First-principles data

- trigonal Tl6MnI8 in No. 162: r2SCAN+U+rVV10 energy separation between the spin-up and spin-down valence band maxima 0.16 eV, E_CBM(opposite spin) − E_CBM 0.21 eV
- MgBe2Se3 in Cc: r2SCAN meta-GGA (remark: signs depend on the cell's orientation) ionic contribution to the electro-optic coefficient r33 -1.25 pm/V, ionic contribution to the electro-optic coefficient r11 0.75 pm/V, ionic contribution to the electro-optic coefficient r21 -0.67 pm/V, ionic contribution to the electro-optic coefficient r62 -0.64 pm/V, ionic contribution to the electro-optic coefficient r42 0.44 pm/V, ionic contribution to the electro-optic coefficient r51 0.42 pm/V